[r2SCAN meta-GGA] Sn3La6O2 (I4/mmm, No. 139): n(Sn 5p) per atom summed over filled states = 3.1, occupied Sn 5p band center relative to the Fermi level = -1.53 eV, n(O 2p) per atom summed over filled states = 4.7, occupied O 2p band center relative to the Fermi level = -5.14 eV
[r2SCAN meta-GGA] NaP4N7 (C2/c): n(P 3p) per atom summed over filled states = 1.5, P 3p-band center vs. VBM (occupied states) = -7.14 eV, n(N 2p) per atom summed over filled states = 4.4, N 2p-band center vs. VBM (occupied states) = -3.75 eV
[r2SCAN meta-GGA] LaNiCu (P-6m2): n(La 5d) per atom summed over filled states = 2.3, occupied La 5d band center relative to the Fermi level = -2.42 eV, n(La 4f) per atom summed over filled states = 0.2, occupied La 4f band center relative to the Fermi level = -1.86 eV, n(Ni 3d) per atom summed over filled states = 8.9, occupied Ni 3d band center relative to the Fermi level = -1.58 eV
[r2SCAN meta-GGA] Ga2Zn2Au2Y (R-3m, No. 166): n(Y 4d) per atom summed over filled states = 2.1, occupied Y 4d band center relative to the Fermi level = -2.48 eV, n(Au 5d) per atom summed over filled states = 9.6, occupied Au 5d band center relative to the Fermi level = -5.20 eV, n(Zn 3d) per atom summed over filled states = 10, occupied Zn 3d band center relative to the Fermi level = -7.70 eV
[r2SCAN+rVV10] TaIn2RbCl8 (P2/m, No. 10): n(Cl 3p) per atom summed over filled states = 5.4, Cl 3p-band center vs. VBM (occupied states) = -3.46 eV
[r2SCAN meta-GGA] InY2Ge (P21/m, No. 11): n(Ge 4s) per atom summed over filled states = 1.3, occupied Ge 4s band center relative to the Fermi level = -8.52 eV, n(Ge 4p) per atom summed over filled states = 3.1, occupied Ge 4p band center relative to the Fermi level = -2.38 eV
[r2SCAN+rVV10] ScCuCaTe3 (Pnma, No. 62): n(Te 5p) per atom summed over filled states = 4.9, Te 5p-band center vs. VBM (occupied states) = -3.06 eV
[r2SCAN meta-GGA] SnGa3Pt4Y2 (P-4m2, No. 115): n(Y 4d) per atom summed over filled states = 1.9, occupied Y 4d band center relative to the Fermi level = -2.76 eV, n(Pt 5d) per atom summed over filled states = 9.0, occupied Pt 5d band center relative to the Fermi level = -3.81 eV, n(Ga 4s) per atom summed over filled states = 1.2, occupied Ga 4s band center relative to the Fermi level = -7.17 eV